DFT results

Task: estimate the r2SCAN result for Y2AgS (Cmcm).
Answer: states at the Fermi level per eV per atom of its element (Y 4d) 0.74, states at the Fermi level per eV per atom of its element (Ag 4d) 0.054 and states at the Fermi level per eV per atom of its element (S 3p) 0.059

Task: estimate the r2SCAN+rVV10 result for Ta3NbN6 (P63/mcm).
Answer: least plasma energy over polarisations 1.58 eV, ratio of the second-greatest to the greatest of the three principal plasma energies 0.70, share of sunlight that a flat surface absorbs 66 %, transmittance of daylight through a film 10 nm thick 57 %, plasmonic quality −ε1/ε2 at 633 nm 0.00 and reflectance at 633 nm 34 %

Task: estimate the r2SCAN+rVV10 result for Sr2Ag4SnSb3 (P-4m2).
Answer: wavelength (dip in reflectance) 530 nm and reflectance (dip in reflectance) 35 %

Task: estimate the DD-RSH-CAM result for a magnesium-on-zinc antisite (Mg_{Zn}) in ordered Mg0.25Zn0.75O (Pmn21) (Wyckoff site 4b, x = 0.25, y = 0.33, z = 0.5).
Answer: transition level above valence band (+2/0) 0.21 eV and transition level below conduction band (+2/0) 4.68 eV

Task: estimate the r2SCAN with HSE06 band edges result for a lanthanum-on-calcium substitution (La_{Ca}) in Ca2Al2Hf2O9 (Pbcn) (at the defect's most favorable μ limit) (remark: further charges may be stable).
Answer: formation energy with Fermi level in mid gap -0.89 eV

Task: estimate the r2SCAN+rVV10 result for Tl3PuSb2Te6 (C2/m).
Answer: electrons per atom (filled shells, Sb 5s) 1.9, band centre from the valence band top (filled shells, Sb 5s) -8.70 eV, electrons per atom (filled shells, Sb 5p) 2.6, electrons per atom (filled shells, Te 5s) 1.7, band centre from the valence band top (filled shells, Te 5s) -10.90 eV and electrons per atom (filled shells, Te 5p) 4.3

Task: estimate the r2SCAN result for Zr5Mn4Fe (P4/mmm).
Answer: wavelength (dip in reflectance) 490 nm and reflectance (dip in reflectance) 43 %

Task: estimate the r2SCAN result for ScIn2Al (P4/mmm).
Answer: electrons per atom (filled shells, Al 3p) 2.1 and band centre from the Fermi level (filled shells, Al 3p) -3.58 eV

Q: What does SevenNet-0+D3(BJ) (machine-learned potential) give for LiZrRuBi (F-43m) (remark: without LO-TO splitting)?
A: The highest zone-center phonon is 303 cm-1.

Q: What does r2SCAN give for Y3Ni2Sn4 (C2/m)?
A: The elastic constant (C44) is 44.4 GPa, the elastic constant (C55) is 29.7 GPa, the elastic constant (C66) is 64.7 GPa, the elastic constant (C15) is -1.3 GPa, the elastic constant (C25) is 11.9 GPa and the elastic constant (C35) is -13.6 GPa.

Q: What does r2SCAN give for Nd2Cd3Zn3Ge3 (P-62m)?
A: The bulk modulus is 79 GPa.

Task: estimate the r2SCAN + SOC result for Hf2VAl3 (P63/mmc).
Answer: magnetic anisotropy constant 2.76 MJ/m³, magnetic anisotropy energy 1.8 meV per magnetic atom, magnetic anisotropy field 30 T, magnetic hardness parameter 8.14, bound on the energy product 10 kJ/m³ and spin magnetisation 0.23 T

Task: estimate the r2SCAN+U+rVV10 result for InCrSn2Cl8 (P-1).
Answer: band centre from the valence band top (filled shells, Sn 5s) -4.59 eV, electrons per atom (filled shells, Sn 5p) 1.3, electrons per atom (filled shells, Cl 3p) 5.4 and band centre from the valence band top (filled shells, Cl 3p) -2.67 eV

Q: What does r2SCAN+rVV10 give for a film of P63/mmc Zr(0001) on P63/m Si3N4(10-10) (remark: this method failed a lab check: work of separation)?
A: The work of separation is 3.55 J/m².

Q: What does r2SCAN give for MnSc2S4 (C2/m)?
A: The electron mass (along b) is 0.39 m_e, the electron mass (at 10° from the normal to the ab plane) is 1.3 m_e and the electron mass (at 10° from a) is 2.7 m_e.

Task: estimate the DD-RSH-CAM with spin-orbit coupling result for tetragonal NaTaO3 (P4/mbm).
Answer: computed excess of the least direct gap over the band gap by DD-RSH-CAM 0.56 eV

Q: What does r2SCAN+rVV10 give for RuC3O3Br2 (C2/m)?
A: The field gradient Vzz (Ru) is -4.77 ×10²¹ V/m², the field gradient's asymmetry (Ru) is 0.05, the quadrupole coupling size (Ru) is 53.0 MHz and the highest NQR line (Ru) is 15.9 MHz.

Task: estimate the r2SCAN result for La2Mg3Ru2 (C2/m).
Answer: resistivity times mean free path along worst axis 36.8 ×10⁻¹⁶ Ω m²

Q: What does r2SCAN+rVV10 give for K2CuBr5 (I4mm)?
A: The energy above hull is 42 meV/atom, the cohesive energy is 2.79 eV/atom and the density is 3.67 g/cm³.

Q: What does r2SCAN give for Y3O3S (R-3) (at 600 K)?
A: The frequency below which heat is carried in 100 nm grains (50%) is 86 cm-1 and the frequency below which heat is carried in 100 nm grains (90%) is 186 cm-1.

Q: What does r2SCAN give for Ca2Pd2Ga (Immm) (remark: metallic, and in good metals electrons carry most of the heat)?
A: The bulk over shear modulus is 2.32, the longitudinal sound speed is 4.38 km/s, the transverse sound speed is 2.29 km/s, the mean sound speed is 2.56 km/s, the Debye temperature is 274 K and the minimum lattice thermal conductivity is 0.64 W/(m K).

Task: estimate the r2SCAN+U result for Na2CuFeO4 (P2/m) (remark: the magnetic order is undecided).
Answer: largest atomic moment 3.82 μB, magnetisation 0.00 T, size of the spin polarisation at Fermi level 0.00 % and lead of parallel spins over the best other order -1 meV per magnetic atom

Q: What does LDA give for an indium-on-tin substitution (In_{Sn}) (next to 6 S) in Sn3PtS7Se (Cm) (1/6 substitution) (remark: doubtful: it includes the strain energy of another functional's geometry)?
A: The substitution energy is 0.71 eV.

Q: What does r2SCAN+rVV10 with HSE06 band edges give for P4/nmm Bi2OS2(001) on Fd-3m Si(100)?
A: The valence offset (film less substrate) is -0.848 eV and the conduction offset (film less substrate) is -1.02 eV.

Task: estimate the r2SCAN result for LaIrSn2 (Cmcm).
Answer: mean Bader charge (La) 1.47 e, mean Bader charge (Ir) -1.51 e and mean Bader charge (Sn) 0.02 e

Q: What does r2SCAN give for As2S3 (C2)?
A: The electronic permittivity by r2SCAN is 6.69.
In the lab, As2S3 (P21/c) shows an electronic permittivity of 7.5.

Q: What does PBEsol give for ordered In0.5Al0.5P0.5As0.5 (P3m1) (at p = 3 GPa)?
A: The lowest optical phonon at the zone centre (negative if imaginary) is 51.97 cm⁻¹, the mean lattice thermal conductivity at 300 K is 26.24 W/(m K), the lattice thermal conductivity across the c axis at 300 K is 27.15 W/(m K), the lattice thermal conductivity along the c axis at 300 K is 24.43 W/(m K) and the mean lattice thermal conductivity at 300 K with a single isotope of each element is 26.31 W/(m K).

Q: What does r2SCAN+rVV10 give for ordered ZnSe0.8S0.2 (Imm2)?
A: The magnetic moment is 0.00 μB/atom.

Task: estimate the r2SCAN+U+rVV10 result for KGdCuO3 (C2/m).
Answer: magnetic moment 0.00 μB/atom

Task: estimate the r2SCAN result for Sc2NiPt (P4/mmm).
Answer: plasma frequency 6.51 eV, rms Fermi velocity 6.71 ×10⁵ m/s, resistivity times mean free path 8.10 ×10⁻¹⁶ Ω m², lowest plasma frequency 6.31 eV, highest plasma frequency 6.60 eV and resistivity times mean free path along best axis 8.05 ×10⁻¹⁶ Ω m²

Task: estimate the r2SCAN + SOC result for hole-type charge carriers in Mg6ZrS8 (Fm-3m).
Answer: Seebeck coefficient at 600 K (doping 1e+18 per cm³) 734 μV/K, Seebeck coefficient at 600 K (doping 1e+19 per cm³) 535 μV/K, Seebeck coefficient at 600 K (doping 1e+20 per cm³) 339 μV/K and Seebeck coefficient at 600 K (doping 1e+21 per cm³) 156 μV/K

Task: estimate the r2SCAN+rVV10 with HSE06 band edges result for a vacant tellurium site (Va_{Te}) in ZnBeTe2 (Pmn21) (2a (0, 0.1, 0.38)) (remark: further charges may be stable).
Answer: zero phonon line (hole capture at charge -2) 1.48 eV, relaxation energy (hole capture at charge -2) 0.43 eV, emission peak if radiative (hole capture at charge -2) 1.06 eV and emission width at 300 K (hole capture at charge -2) 0.36 eV